Simulation summary

When SnGa₄Pt₃Ca₂ (space group P-4m2, #115) is calculated with r2SCAN, the mean atomic volume is 19.6 Å³ per atom.